Task: estimate the PET-OMat-S (machine-learned potential) result for Sc2S2Te [P-3m1, no. 164].
Answer: Hill shear modulus 21.34 GPa, VRH Young's modulus 57.82 GPa, elastic modulus C11 91.91 GPa, elastic modulus C12 57.19 GPa, elastic modulus C13 50.71 GPa and elastic modulus C33 94.99 GPa

Task: estimate the PBEsol result for K2NiF4-type potassium tetrafluoromanganate(II).
Answer: Hill shear modulus 20.33 GPa, VRH Young's modulus 53.42 GPa, elastic modulus C11 86.55 GPa, elastic modulus C12 22.85 GPa, elastic modulus C13 31.63 GPa and elastic modulus C33 84.43 GPa

Task: estimate the PET-OMAD-S (machine-learned potential) result for LaAlSeS [Pm, no. 6].
Answer: Hill shear modulus 30.45 GPa, VRH Young's modulus 78.22 GPa, ν_H 0.284, isotropic aggregate V_P 4.512 km/s, speed of sound (shear waves, polycrystal) 2.477 km/s and elastic Debye temperature θ_D 288.4 K

Q: What does PET-OMAD-S (machine-learned potential) give for Ga2AlPN2 [Imm2, no. 44]?
A: The Hill shear modulus is 65.69 GPa, the VRH Young's modulus is 169.7 GPa, the ν_H is 0.292, the H_V (empirical estimate) is 9.919 GPa, the isotropic aggregate V_P is 7.013 km/s and the speed of sound (shear waves, polycrystal) is 3.802 km/s.

Task: estimate the EAM (force field) result for Cu8Ti3 [C2/m, no. 12].
Answer: Hill shear modulus 31.21 GPa, VRH Young's modulus 83.63 GPa, ν_H 0.340, isotropic aggregate V_P 4.220 km/s, speed of sound (shear waves, polycrystal) 2.079 km/s and elastic Debye temperature θ_D 290.9 K

Task: estimate the PET-MAD-S 1.6 (machine-learned potential) result for BaWS4 [I41/a, no. 88].
Answer: Hill shear modulus 9.79 GPa, VRH Young's modulus 26.74 GPa, elastic modulus C11 51.16 GPa, elastic modulus C12 26.53 GPa, elastic modulus C13 24.54 GPa and elastic modulus C33 46.50 GPa

Task: estimate the PET-OMAD-S+D3(BJ) (machine-learned potential) result for Sb4SSeTe4 [Pm, no. 6].
Answer: Hill shear modulus 24.38 GPa, VRH Young's modulus 63.17 GPa and ν_H 0.295

Q: What does PBEsol give for Cs2AgAuSe2 [P-6m2, no. 187]?
A: The Hill shear modulus is 15.92 GPa, the VRH Young's modulus is 41.36 GPa, the elastic modulus C11 is 74.73 GPa, the elastic modulus C12 is 44.19 GPa, the elastic modulus C13 is 13.78 GPa and the elastic modulus C33 is 42.19 GPa.